Computed values

Within DFT (r2SCAN), Sr2Bi2O2Se3 (C2/m) (at 600 K) is found to have a cubic forces at classical thermal displacements percent of harmonic of 28, a four phonon percent of heat carrying phonons scattering of 22 and a tunnelling percent of conductivity of 29.
Within hybrid DFT (HSE06), La₂AgAuO₄ (P-1, no. 2) is found to have a calculated band gap of 2.99 eV.
Within r2SCAN+rVV10, LaN (100) covered by Au (100) is found to have a shortest distance across of 2.18 Å and an interface dipole of 2.64 eV.
Within DFT (r2SCAN), Cu₂GaAlSe₄ (I-42m, no. 121) is found to have a mean electron mass of 0.11 m_e.
Within DFT (r2SCAN), ZrPd₄Sn (Cmmm, no. 65) is found to have a permittivity at 633 nm (ε1) of 7.3 and a permittivity at 633 nm (ε2) of 17.
Within r2SCAN+rVV10, a (0 1 -1)-oriented surface of C₂₈H₂₈Cu₂I₂N₆S₂ (P-1, no. 2) (terminated by 2 H (out of C₂H₂), with 2 C (out of C₂H₂) and C₂H₂ beneath) is found to have a tensile surface stress averaged over directions of 0.1 N/m.
Within PET-OMat-S (machine-learned potential), Sc3PtZn2 (P-3m1) is found to have an elastic constant C44 of 33.32 GPa, a Poisson's ratio (Hill average) of 0.315, a longitudinal speed of sound in a polycrystal of 4.582 km/s, a transverse speed of sound in a polycrystal of 2.379 km/s and an elastic Debye temperature of 300.2 K.
cobalt substitution for nickel at the NiSi(101)/Si(111) interface (1.95×10¹⁴ per cm²) was studied in DFT (r2SCAN) (remark: an idealized interface; this method failed its lab check), where its electron barrier equals 0.42 eV and its hole barrier equals 0.36 eV.